{"compound": "AmCl3", "space_group": "P63/m", "method": "HSE06 hybrid DFT", "magnetic moment per formula unit [μB]": 6.0}
{"compound": "LiZn3Ti2V2N8", "space_group": "P-4", "method": "r2SCAN meta-GGA", "remark": "the magnetic order is undecided", "magnetic moment per formula unit [μB]": 0.72}
{"compound": "Ta3W2", "space_group": "I4/mmm", "method": "GGA-PBEsol", "magnetic moment [μB/formula unit]": 0.00}
{"compound": "Sr5Ge4", "space_group": "Pnma", "method": "r2SCAN meta-GGA", "net magnetic moment [μB/formula unit]": 1.60}
{"compound": "Mn2Rh3As", "space_group": "P-3m1", "method": "vdW-DF-C09", "net moment [μB/formula unit]": 9.48}
{"compound": "Ni2ZrTe3", "space_group": "P2_1/m", "method": "r2SCAN+rVV10", "remark": "the magnetic order is undecided", "total magnetic moment [μB/formula unit]": 0.77}
{"compound": "NaVTeO6", "space_group": "R3", "method": "r2SCAN+U", "magnetic moment [μB per formula unit]": 0.00}
{"compound": "Co2NbIn", "space_group": "P4/mmm", "method": "r2SCAN meta-GGA", "total spin moment [μB per formula unit]": 0.00}
{"compound": "β-YF3", "method": "r2SCAN meta-GGA", "total spin moment [μB/formula unit]": 0.00}
{"compound": "Mg2SnS4", "space_group": "Fd-3m", "method": "r2SCAN+rVV10", "magnetic moment [μB per formula unit]": 0.00}
{"compound": "Fe5Al3", "space_group": "I4/mmm", "method": "r2SCAN meta-GGA", "net magnetic moment per formula unit [μB]": 11.88}
{"compound": "CsMo2I2Br5", "space_group": "I4_1/amd", "method": "r2SCAN+U+rVV10", "net moment [μB/formula unit]": 0.00}
{"compound": "Nb2VN3", "space_group": "P-6m2", "method": "r2SCAN meta-GGA", "total magnetic moment per formula unit [μB]": 0.00}
{"compound": "Ni3In", "space_group": "Pm-3m", "method": "PBEsol+SOC", "magnetic moment [μB per formula unit]": 0.69}
{"compound": "CrTa2Se2S4", "space_group": "R3m", "method": "r2SCAN+rVV10", "net magnetic moment [μB/formula unit]": 0.01}
{"compound": "GaZrS3", "space_group": "P3m1", "method": "r2SCAN+rVV10", "net moment [μB per formula unit]": 0.00}